Computed values

Crystal & Symmetry & Case & Method & Remark & Result \\
\hline
YNi$_{3}$Si$_{2}$ & P6$_{3}$/mmc & - & DFT-r2SCAN & - & permittivity at 633 nm (ε1) -2.5; permittivity at 633 nm (ε2) 11 \\
ordered Mg$_{0.2}$Cd$_{0.8}$Te$_{0.6}$S$_{0.4}$ & Cm & - & DFT (LDA) & - & hole mass (harmonic mean over directions) 0.202 m_e \\
ScTiN$_{2}$ & R$\bar{3}$m & - & r2SCAN+DMFT at 600 K, paramagnetic & - & mass enhancement by DMFT 1.13; instantaneous local moment by DMFT 1.365 μB; lasting local moment by DMFT 0.09 μB; paramagnet's gap by DMFT 0.0 eV \\
CsKAg4Te2Se & C2/m & temperature: 300, doping: 20 & a constant relaxation time in r2SCAN with spin-orbit coupling & - & Seebeck coefficient with 10²⁰ electrons per cm³ at 300 K from the bands alone -65 μV/K; Seebeck coefficient with 10²⁰ holes per cm³ at 300 K from the bands alone 91 μV/K \\
MgLa$_{2}$ZrO$_{6}$ & R$\bar{3}$ & (0001) plane strained biaxially by +0.5% & r2SCAN+rVV10 & - & volume 13 Å³/atom \\
ordered TiGe$_{0.125}$Si$_{0.875}$ & P$\bar{1}$ & - & DFT-r2SCAN & - & field gradient Vzz (Ge) -3.92 ×10²¹ V/m²; field gradient's asymmetry (Ge) 0.62; quadrupole coupling size (Ge) 18.6 MHz; highest NQR line (Ge) 3.00 MHz \\
RbScGeTe$_{3}$ & P2$_{1}$/m & - & r2SCAN+rVV10 & - & mean Bader basin volume (Rb) 28.9 Å³; mean Bader basin volume (Sc) 11.8 Å³; mean Bader basin volume (Ge) 21.4 Å³; mean Bader basin volume (Te) 45.2 Å³ \\
amorphous Si$_{0.66}$Ca$_{0.34}$O$_x$N$_y$ (N/(N+O) = 0.52) & - & - & r2SCAN+rVV10 & a learned potential made the glass & density 2.87 g/cm³ \\